Calculated properties

Task: estimate the r2SCAN result for ordered Ac2NOBr0.5Cl0.5 [C222].
Answer: volume of the conventional unit cell 494.8 Å³ and number of atoms in the cell 20

Task: estimate the r²SCAN+rVV10 result for Cd2Sn2Sb3P [C2].
Answer: conventional cell volume 509.1 Å³ and number of formula units Z 2

Q: What does r2SCAN give for ScIr4B4 [P42/nmc]?
A: The unit cell volume is 208.6 Å³ and the number of atoms in the cell is 18.

Task: estimate the PET-OMat-S (machine-learned potential) result for BaBi2ZrO6 [R-3].
Answer: volume of the conventional unit cell (hexagonal axes, 30 atoms) 542.2 Å³ and volume per atom 18.07 Å³